Simulation summary

With r2SCAN+rVV10 with HSE06 band edges, we obtain for a F-on-O antisite in triclinic F3OSb (P-1) (2i site at (0.03, 0.77, 0.68)) a zero-phonon line for hole capture in charge state -1 of 3.27 eV, a Franck-Condon shift dFC for capture of a hole by a center of charge -1 of 1.37 eV, a mean phonon energy of the q → q + 1 hole-capture transition with q = -1 of 42 meV, a classical barrier ΔEb for non-radiative hole capture in the -1 charge state of 0.66 eV, an Eem (radiative h⁺ capture, initial charge -1) of 1.90 eV and an emission linewidth at room temperature for hole capture by the -1 charge state of 0.69 eV.
Calculations on the Cd vacancy in orthorhombic ordered Cd0.5Zn0.5Se (Pmn21) with r2SCAN+rVV10 with HSE06 band edges (remark: further charges may be stable) yield a zero-phonon transition energy for electron capture by the q = -1 defect of 1.00 eV, a relaxation energy for electron capture in charge state -1 of 0.29 eV, an average phonon energy for electron capture in charge state -1 of 17 meV, a HR factor S, lower limit (e⁻ capture, charge state -1) of 17.4, a classical energy barrier to non-radiative electron capture by the defect in charge state -1 of 0.44 eV and an emission peak energy for radiative electron capture in charge state -1 of 0.71 eV.
Calculations on Nd vacancy in NdSF (P4/nmm) with r2SCAN with HSE06 band edges (remark: further charges may be stable) yield a zero-phonon transition energy for electron capture by the q = -2 defect of 0.92 eV, a relaxation energy for electron capture in charge state -2 of 0.58 eV, an average phonon energy for electron capture in charge state -2 of 30 meV, a HR factor S, lower limit (e⁻ capture, charge state -2) of 19.7 and a classical energy barrier to non-radiative electron capture by the defect in charge state -2 of 0.05 eV.
With r2SCAN with HSE06 band edges, we obtain for interstitial Tm in Tm3B5O12 (Pmna) a zero-phonon line for hole capture in charge state +2 of 4.75 eV, a Franck-Condon shift dFC for capture of a hole by a center of charge +2 of 1.09 eV, a mean phonon energy of the q → q + 1 hole-capture transition with q = +2 of 76 meV, a HR factor S, lower limit (h⁺ capture, charge state +2) of 14.3, a classical barrier ΔEb for non-radiative hole capture in the +2 charge state of 3.09 eV and an Eem (radiative h⁺ capture, initial charge +2) of 3.66 eV.